Calculated properties

CAuClSe (Cmcm), -1% biaxial strain in the (010) plane by HSE06+D3 -> longest Au bond length in the first coordination shell 1.883 Å